First-principles data

Ti5Si3 on InAlP2(001) by r2SCAN => interfacial energy 0.240 J/m²
AlGaAs₂ (110) with a TaB overlayer by r2SCAN => interfacial energy 1.95 J/m²
W on Cd2SeTe(110) by r2SCAN => interfacial energy 2.01 J/m²
AlN (0001̄) with a Ti₂AlC overlayer by r2SCAN => interfacial energy -0.11 J/m²
AlAs (001) with a NbSi₂ overlayer by r2SCAN => interfacial energy 1.60 J/m²
InAlAs₂ (110) with a NbPd₃ overlayer by r2SCAN => interfacial energy 0.45 J/m²
Si (111) with a NiAs₂ overlayer by r2SCAN => interfacial energy 0.79 J/m²
Ag on Si(110) by r2SCAN => interfacial energy 0.919 J/m²